- CdZnTe2 (P-4m2, No. 115), Zn vacancy defect: r²SCAN+rVV10 with HSE06 band edges transition level ε(1−/2−) measured from the VBM 0.60 eV, transition level ε(1−/2−) measured down from the CBM 1.22 eV
- Sr4GaNbO8 (P21/c, No. 14): HSE calculated direct band gap 4.77 eV, calculated band gap including spin-orbit coupling 4.75 eV
- BaCu2Ga (R-3m, No. 166), (10-11)-oriented surface, terminated by a half layer of Ga over Cu: r²SCAN work function 3.33 eV
- terlinguaite (Hg2OCl): r²SCAN calculated direct gap E_g,dir with spin-orbit coupling included 2.18 eV